r²SCAN gives Ca₂RuCu₃Ge₄ (No. 115) an incompressibility of 96 GPa.
r²SCAN with the gap of HSE06, with independent particles gives Sc₂SnTe₃Se (No. 160) an extinction coefficient κ of the film at a wavelength of 365 nm of 2.71 and a thin-film refractive index (n) at λ = 365 nm of 3.40.
r²SCAN predicts that BaVO₂(PO₄) (No. 14) has an electron Fröhlich coupling constant of 11.9, a hole Fröhlich parameter αh of 7.22 and an averaged LO-phonon energy ELO of 50 meV.
r²SCAN predicts that NaAgV₂O₄F₄ (No. 13) has an elastic constant C11 of 87.2 GPa, an elastic constant C12 of 44.6 GPa, an elastic constant C13 of 51.3 GPa, an elastic constant C22 of 70.9 GPa, an elastic constant C23 of 42.0 GPa and an elastic constant C33 of 135 GPa.
HSE predicts that Hf4Nb3 (I4/mmm) has a min. optical phonon freq. at Γ (imag. as negative) of 30.34 cm^-1.
r²SCAN shifted to the HSE06 gap predicts that Ba₄PtTi₂O₁₀ (No. 64) has an energy at which direct absorption first reaches 1 per micrometre of 3.89 eV, a calculated optical absorption onset relative to Eg of 0.19 eV, an energy at which direct absorption first reaches 10 per micrometre of 4.80 eV, an absorption coefficient at 589 nm from direct transitions of 0.00 per μm and an ideal PCE at 0.5 μm absorber thickness (direct transitions only) of 0.2 %.
r²SCAN gives Ba4Y3LuO10 (Cm) (remark: doubtful) a mh* (harmonic average over directions) of 0.921 m₀.
r²SCAN gives Ba₃In₄O₉ (No. 155) a mass per unit volume of 6.83 g/cm^3, a ΔE vs. competing phases of 18 meV per atom and an E_coh of 4.82 eV per atom.
r²SCAN gives MgMnCr₄Se₈ (No. 216) (at 300 K) an ω at 50% κph accumulation (100 nm grains) of 59 cm^-1 and an ω at 90% κph accumulation (100 nm grains) of 124 cm^-1.
optB88-vdW gives Zn₂SnGePAs₃ (No. 1) a volume of 24.4 Å³/atom.
r²SCAN with spin–orbit coupling gives NiRh₄AuGa₂ (No. 123) an orbital moment of Ni for c-axis magnetisation of 0.088 μB, an orbital moment of Au for c-axis magnetisation of 0.031 μB, an orbital magnetic moment of nickel with spins along the a axis of 0.079 μB and an orbital magnetic moment of gold with spins along the a axis of 0.026 μB.
DFT-LDA predicts that BaAt₂ (No. 164) has a mh* (harmonic average over directions) of 0.663 m₀.
GGA-PBEsol gives SrNiAuZn (No. 160) (on the lattice of SrNiCuZn) (remark: without LO-TO splitting) a highest optical phonon frequency at Γ of 258 cm^-1.
GGA-PBEsol predicts that BaGeO₃ (No. 148) (-0.5% biaxial strain in the (11-20) plane) has a low-frequency dielectric constant of 15.0.
r²SCAN predicts that TlHF₂ (No. 140) has an effective mass of electrons of 0.48 m₀.
r²SCAN+U gives CoMnCrO₄ (No. 91) (at 300 K) an ω at 50% κph accumulation (100 nm grains) of 99 cm^-1 and an ω at 90% κph accumulation (100 nm grains) of 218 cm^-1.
r²SCAN+rVV10 predicts that W₃Se₂S₄ (No. 187) (remark: without LO-TO splitting) has a highest optical phonon frequency at Γ of 434 cm^-1.
r²SCAN predicts that Co2Ni3Cu (P-3m1) has a formation enthalpy of 0.05 eV per atom.
r²SCAN+rVV10 shifted to the HSE06 gap gives LaPuCl₆ (No. 174) a long-wavelength refractive index of 1.85, an ε_inf of 3.43, a 589 nm refractive index of 1.88, a birefringence in the long-wavelength limit of 0.045, an optical birefringence at 589 nm of 0.053 and an Abbe number Vd of 41.
r²SCAN+rVV10 predicts that tetragonal CdSiAs₂(110) covered by chalcopyrite MgGeP₂(110) (remark: not checked against measurements) has a valence-band offset (MgGeP₂ minus CdSiAs₂) of -0.56 eV and a conduction-band offset (MgGeP₂ minus CdSiAs₂) of 0.01 eV.
r²SCAN+D3(BJ) gives ZrTiSe₂Te₂ (No. 156) (-1% uniaxial strain along [11-20]) a min. optical phonon freq. at Γ (imag. as negative) of 24.26 cm^-1.
GGA-PBEsol gives Ca₂AuAl₇ (No. 115) a c44 of 38.76 GPa, an isotropic Poisson ratio (VRH) of 0.269, a speed of sound (longitudinal, polycrystalline) of 5.475 km s⁻¹, a speed of sound (shear waves, polycrystal) of 3.079 km s⁻¹ and a θD from the mean sound velocity of 374.7 K.
r²SCAN gives Mn2Co (C2/m) a free-carrier plasma frequency of 2.23 eV, a r.m.s. Fermi speed of 1.96 ×10⁵ m/s, a ρλ of 21.4 ×10⁻¹⁶ Ω m², a smallest principal plasma frequency of 1.62 eV, an ωp,max of 2.58 eV and a product of resistivity and electron mean free path along the most favourable axis of 17.4 ×10⁻¹⁶ Ω m².
r²SCAN predicts that Ni₂Ru₃Ir₆ (No. 2) has an electronic density of states at the Fermi level N(EF) of 1.03 per eV per atom.
r²SCAN+D3(BJ) predicts that Cu₂TeI₆ (No. 148) has a volume of 35.3 Å³/atom.
r²SCAN predicts that Li₇CuSi₂ (No. 62) has an electronic density of states at the Fermi level N(EF) of 0.18 per eV per atom.
PET-MAD-S 1.6+D3(BJ) (machine-learned potential) predicts that SrCa₂F₆ (No. 162) has a min. optical phonon freq. at Γ (imag. as negative) of 53.77 cm^-1.
HSE06 with spin–orbit coupling predicts that conduction electrons in Bi₂Sn₄Se₇ (No. 12) has a (S²σ/τ)_max at T = 300 K of 20 ×10¹⁰ W/(m K² s), a (S²σ/τ)_max at T = 600 K of 24 ×10¹⁰ W/(m K² s) and a (S²σ/τ)_max at T = 900 K of 23 ×10¹⁰ W/(m K² s).
r²SCAN predicts that La₂In₃Si₂ (No. 12) has an elastic constant C46 of -0.5 GPa.
optB86b-vdW gives B2 TmZn a formation enthalpy of -0.37 eV per atom.
r²SCAN gives LuPt₂Cu₃ (No. 160) an electronic density of states at the Fermi level N(EF) of 0.30 per eV per atom.
r²SCAN gives CaRh₆Ge₄ (No. 187) a reflectivity at 450 nm of 50 %, a reflectivity at 550 nm of 52 %, a reflectivity at 633 nm of 55 % and a reflectivity at 650 nm of 55 %.